First-principles data

According to r2SCAN+rVV10, Ta2HfTe6 (C2/m) has a ΔE_f of -0.57 eV per atom.
At the HSE06 + spin-orbit coupling level, C2H6Ag2N12 (C2/c) (remark: The electrons are so heavy that they may hop rather than move in bands, which the calculation assumes) shows a Seebeck coefficient at zero doping and T = 900 K of 775 μV/K.
According to r²SCAN, IrRh (R-3m) has a ρ × λ (worst axis) of 4.00 ×10⁻¹⁶ Ω m².
At the HSE06+BSE level, PtSrSO6 (P312) shows a lowest optically allowed excitonic transition energy of 2.975 eV.
At the r2SCAN+U level, lead cobalt tungstate (Pb2CoWO6) (C2/m) shows a 5d orbital population per W atom (occupied states) of 3.0, a centroid of the occupied W 5d PDOS (E_VBM = 0) of -4.81 eV, a 2p orbital population per O atom (occupied states) of 5.0 and a centroid of the occupied O 2p PDOS (E_VBM = 0) of -2.96 eV.
According to GGA-PBEsol, Al7Ti3 (C2/m) has a K_0 of 113 GPa.
At the r²SCAN level, the (11-20) surface of SrAu6Ge (R-3m) (13.7 Å film) shows a work function Φ of 4.80 eV.
According to r2SCAN+rVV10, C10H6N2S2 (C2/c) has a density of states effective mass for electrons of 1.2 mₑ, a conduction-band effective DOS at 300 K of 3.5e+19 cm^-3, an energy separation between the two lowest conduction bands of 0.66 eV, a hole effective mass m_h* of 2.9 mₑ, a DOS effective mass m*_DOS (holes) of 5.5 mₑ and an effective density of states in the valence band at 300 K of 3.2e+20 cm^-3.
According to r²SCAN, AlAuCa (Pnma) (remark: metallic, and in good metals electrons carry most of the heat) has an electronic heat conductivity λ_e at 300 K by the Wiedemann–Franz–Lorenz law of 38 W/(m K), a ratio of bulk modulus to shear modulus of 2.32, a v_l of 4.13 km s⁻¹, a transverse wave speed c_T of 2.16 km s⁻¹, an average sound velocity of 2.41 km s⁻¹, a Debye temperature of 259 K and a minimum lattice contribution to the thermal conductivity of 0.61 W/(m K).
At the r²SCAN level, the (30-2) face of IrLa4O7 (C2/m) (outermost layer LaO3 (out of La2IrO7), subsurface La, La2IrO5 (out of La2IrO7) and La) shows a work function Φ of 2.71 eV.
According to r²SCAN, PdCo2Ti (P4/mmm) has a 3d orbital population per Ti atom (occupied states) of 2.9, a mean energy of the filled titanium 3d states measured from the Fermi level of -2.58 eV, a 3d orbital population per Co atom (occupied states) of 7.8, a mean energy of the filled cobalt 3d states measured from the Fermi level of -2.30 eV, a 4d orbital population per Pd atom (occupied states) of 9.2 and a mean energy of the filled palladium 4d states measured from the Fermi level of -4.19 eV.
According to r²SCAN, Au6AgBa2Si (R-3m) has a C11 of 106 GPa, a C12 of 57.5 GPa, a C13 of 57.9 GPa, a C33 of 86.6 GPa, a C44 of 17.9 GPa and a C14 of -9.5 GPa.
According to r2SCAN+rVV10, Y2OTe2 (C2/m) has an Y–O nearest-neighbor distance of 2.29 Å and an Y–Te nearest-neighbor distance of 3.04 Å.
At the HSE level, a complex of a Mg-on-B substitution and a S-on-N substitution in c-boron nitride shows a net spin magnetic moment m_s at defect charge +1 of 1 μB and a net spin magnetic moment m_s at defect charge 0 of 0 μB.
According to r2SCAN+rVV10, downeyite (selenious anhydride) has a percent a-axis strain at 1% volumetric strain of 0.43 and a Δc/c_0 in percent at a ΔV/V_0 of 1% of 0.15.
According to r²SCAN, Pt8Fe2Mo (C2/m) has a magnetic moment per atom of 0.75 μB/atom.